First-principles data

SnSiO4 (C2) | DFT (LDA) | unit cell volume 416.0 Å³ | number of formula units Z 4
orthorhombic AlB3N2As2 (Pmm2) | DFT (LDA) | unit cell volume 103.9 Å³ | number of atoms in the cell 8 | volume per atom 12.99 Å³
orthorhombic SrCd6ZnAg3 (Amm2) | DFT-PBEsol | unit cell volume 469.3 Å³ | number of atoms in the cell 22 | volume per atom 21.33 Å³
Sc3Al2AgSe8 (R3m) | PET-MAD-S 1.6 (machine-learned potential) | unit cell volume (hexagonal axes, 42 atoms) 1001 Å³ | volume per atom 23.84 Å³
monoclinic Y2TaMoCSi2 (Cm) | r2SCAN+rVV10 | unit cell volume (Z = 2) 251.9 Å³
GeSnSeTe (R-3m) | PET-OMat-S (machine-learned potential) | unit cell volume (hexagonal axes) 658.1 Å³ | number of formula units Z 6
tetragonal InAgSe2 (P-42_1m) | DFT-PBEsol | unit cell volume (Z = 2) 184.0 Å³
orthorhombic CeRu2B2 (Fddd) | DFT-r2SCAN | unit cell volume (40 atoms) 587.2 Å³
trigonal Ta2MoRu8Ni (P3m1) | DFT-PBEsol | unit cell volume 172.2 Å³ | number of atoms in the cell 12
monoclinic TiV2O7 (P2_1/c) | r2SCAN+U | unit cell volume (60 atoms) 917.4 Å³
cubic Zr3NbN4 (Pm-3m) | DFT (LDA) | unit cell volume (Z = 1) 90.13 Å³
NbAuSe2 (P63/mmc) | PET-OMAD-S (machine-learned potential) | unit cell volume (8 atoms) 164.3 Å³
tetragonal CaY2Au3 (P4/mmm) | DFT-PBEsol | unit cell volume (6 atoms) 135.9 Å³ | volume per atom 22.65 Å³
orthorhombic Pb3S2Se (Immm) | DFT-PBEsol | unit cell volume 318.6 Å³ | number of atoms in the cell 12
Ti3CuAl2 (P2/m) | PET-OMat-S (machine-learned potential) | unit cell volume 93.40 Å³ | number of formula units Z 1
In6Sn7 (R-3m) | DFT-PBEsol | unit cell volume (hexagonal axes) 1080 Å³ | number of atoms in the cell 39
hexagonal KAlPH (P6_3mc) | DFT-PBEsol | unit cell volume 159.0 Å³ | number of formula units Z 2 | volume per atom 19.88 Å³
Cd(NH3)2Br2 (Cmm2) | HSE06+D3 | unit cell volume (Z = 2) 289.7 Å³
tetragonal strontium oxyorthosilicate (P4/ncc) | DFT-r2SCAN | unit cell volume 522.0 Å³ | number of formula units Z 4
hexagonal tricopper germanide (P6_3/mmc) | DFT-PBEsol | unit cell volume 97.84 Å³ | number of atoms in the cell 8 | volume per atom 12.23 Å³
wurtzite gallium(III) phosphide | DFT-PBEsol | unit cell volume (Z = 2) 80.25 Å³
tetragonal CaScTaAu2 (I-4m2) | PET-MAD-S 1.6 (machine-learned potential) | unit cell volume (10 atoms) 227.9 Å³
monoclinic Ca2N2S (C2/c) | DFT-r2SCAN | unit cell volume (Z = 4) 349.7 Å³ | volume per atom 17.49 Å³
monoclinic Cu7Ge2 (C2/m) | DFT-r2SCAN | unit cell volume 219.8 Å³ | number of formula units Z 2